Simulation summary

RbYS<sub>2</sub> [R-3m], N replacing S by r2SCAN+rVV10 with HSE06 band edges => number of unpaired electrons in the +2 charge state 1, number of unpaired electrons in the +1 charge state 0.00, number of unpaired electrons in the 0 charge state 1, number of unpaired electrons in the -1 charge state 0.00
PdCd [Pm-3m], same cell size and shape as PdIn by LAK => near-Fermi-level density of states (DOS, window half-width ≈ 0.2 eV) 0.407 states/eV per atom
Sr<sub>5</sub>Ca<sub>3</sub>CoFe<sub>7</sub>O<sub>24</sub> [Cm] by HSE06 => calculated single-spin-channel band gap 1.60 eV
WMo<sub>2</sub>Te<sub>2</sub>Se<sub>4</sub> [P3m1] by r2SCAN+rVV10 => ΔE<sub>hull</sub> 65 meV per atom, cohesive energy per atom 4.52 eV per atom, theoretical density 7.63 g cm⁻³, formation energy per atom including spin-orbit coupling -0.482 eV per atom
CsY<sub>5</sub>S<sub>8</sub> [C2/m] by r2SCAN+rVV10 => B<sub>0</sub> 44 GPa
ScAuZn4 [P6/mmm] by r2SCAN => resistivity–mean free path product along the worst axis 21.1 ×10⁻¹⁶ Ω m²
Y3Pd2Au [P21/m] by r2SCAN => B<sub>0</sub> 90 GPa
Ba2ScAlSe5 [Cmc21, no. 36] by r2SCAN+rVV10 and r2SCAN => maximum e<sub>33</sub> over all directions 0.12 C m⁻², maximum longitudinal piezoelectric coefficient d<sub>33</sub>* 7.8 pC/N, maximum shear piezoelectric charge constant 14.3 pC/N, hydrostatic piezoelectric strain coefficient (magnitude) 2.4 pC/N, largest longitudinal piezoelectric voltage constant 66.6 mV m/N, highest electromechanical coupling constant K² (thickness mode) 0.2 %
CuMg6CoO8 [P4/mmm] by HSE06 => max abs(m) in Co atomic spheres 2.60 Bohr magnetons, max abs(m) in Cu atomic spheres 0.77 Bohr magnetons
Ba<sub>3</sub>Pd [Cmcm] by r2SCAN+rVV10 => average Bader volume of Ba 45.0 Å3, average Bader volume of Pd 44.1 Å3
InGaNAs [Pmc2<sub>1</sub>] by PBEsol (remark: without LO-TO splitting) => maximum zone-center phonon frequency (no LO-TO splitting) 571 cm⁻¹
monoclinic CoAs<sub>2</sub>, uniaxial [010] strain of +1% by r2SCAN => first-shell Co bond distance (max.) 2.399 Å, mean strain normal to the load axis -0.132 %
Li5NbO5 [C2/m] by r2SCAN => B<sub>0</sub> 108 GPa
WMnCrAl [F-43m] by HSE06 => net magnetic moment μ 1.4 μ_B/atom
Sc<sub>4</sub>Ag<sub>2</sub>InGa [R-3m] by r2SCAN => average Bader volume of Sc 12.4 Å3, average Bader volume of Ag 27.0 Å3, average Bader volume of In 30.1 Å3, average Bader volume of Ga 28.8 Å3
Co<sub>2</sub>Al [Cmcm] by r2SCAN => density of states at the Fermi level 0.70 per eV per atom
Ba<sub>3</sub>Si<sub>2</sub>B<sub>6</sub>O<sub>16</sub> [P-1], temperature: 600 K by r2SCAN => upper cut-off frequency enclosing 50% of the integrated spectral thermal conductivity κ(ω) for 100 nm grains 81 cm⁻¹, upper cut-off frequency enclosing 90% of the integrated spectral thermal conductivity κ(ω) for 100 nm grains 524 cm⁻¹
CaRuO<sub>3</sub> [P6<sub>3</sub>22] by PBEsol+U (remark: signs depend on the cell's orientation) => piezoelectric strain tensor component d<sub>14</sub> 1.3 pC/N, piezoelectric strain tensor component d<sub>25</sub> 0.8 pC/N, piezoelectric strain tensor component d<sub>36</sub> -3.2 pC/N
Sc<sub>2</sub>AlN<sub>3</sub> [I4/mmm] by PBE0-1/3 => calculated energy band gap 2.7 eV
NaLiNb<sub>2</sub>O<sub>4</sub> [P-3m1], temperature: 300 K by r2SCAN => κ<sub>L</sub> along a in a single 100 nm grain 20 W m-1 K-1, intragrain lattice thermal conductivity along b for a grain size of 100 nm 20 W m-1 K-1, lattice thermal conductivity κ<sub>L</sub> of an individual 100 nm crystallite along the c axis 3.0 W m-1 K-1
Mn2Fe2NiIrAl2 [P-4m2, #115] by r2SCAN + SOC => magneto-crystalline anisotropy energy density K<sub>MCA</sub> 2.43 MJ/m³, anisotropy energy E<sub>ani</sub> 0.30 meV per magnetic atom
BaAu3Ni2 [P6/mmm] by r2SCAN+rVV10 (remark: doubtful: the cells may be in different spin or electronic states, so their differences needn't come from the stated change) => near-Fermi-level density of states (DOS, window half-width ≈ 0.2 eV) 0.558 states/eV per atom
La<sub>4</sub>Zn<sub>2</sub>O [I4/mmm] by r2SCAN => occupation n_2p per O atom 4.7, DOS-weighted average of E − E<sub>F</sub> over occupied O 2p states -5.22 eV
ScIBr<sub>2</sub> [C2/m] by r2SCAN+rVV10 => hole DOS effective mass 1.6 m_0, effective density of states in the valence band at 300 K 4.9e+19 cm^-3, energy spacing of the two uppermost valence bands 0.03 eV
Cs2Zn2O3 [C2/m] by HSE06 => calculated min. direct gap 3.35 eV, calculated energy gap including spin-orbit interaction 3.32 eV
ZnAlBO<sub>4</sub> [I-4], biaxially strained by -1.6% in the (001) plane by HSE06+BSE => binding energy of the first direct exciton 0.601 eV, excitation energy of the lowest-lying bright excitonic state 5.924 eV, n at 589 nm including e–h interaction 1.773
Ru<sub>2</sub>Zn<sub>2</sub>Ge [P4/mbm] by r2SCAN => occupation n_4p per Ge atom 2.8, DOS-weighted average of E − E<sub>F</sub> over occupied Ge 4p states -3.95 eV
Gd2Ni(SO4)2(TeO3)2 [P-1] by r2SCAN+U => decomposition energy (negative if stable) -33 meV per atom
Ba4As2S [I-42d] by r2SCAN+rVV10 => energy spacing of the two uppermost valence bands 0.00 eV
BaVSi<sub>2</sub>O<sub>7</sub> [Cmcm], temperature: 600 K by r2SCAN+U => lattice thermal conductivity along the a axis 4.0 W m-1 K-1, lattice thermal conductivity κ<sub>l</sub> in the b direction 1.9 W m-1 K-1, c-axis phonon thermal conductivity k<sub>ph</sub> 4.2 W m-1 K-1
CoTcF<sub>6</sub> [R-3] by r2SCAN+U => Curie temperature T<sub>C</sub> 76 K, magnetic transition temperature from mean-field theory (MFT) 106 K, Curie–Weiss temperature -108 K, bandwidth of spin-wave excitations 18 meV
TiZrVTe<sub>6</sub> [Cm], same cell size and shape as HfZrVTe<sub>6</sub> by HSE06 => net magnetic moment μ 0.2 μ_B/atom